Computed values

## Pd-Ag-Au compound PdAg4Au2 (Cmmm, orthorhombic)
DFT (r2SCAN) results
reflectance (450 nm): 49 %
reflectance (550 nm): 58 %
reflectance (633 nm): 68 %
reflectance (650 nm): 69 %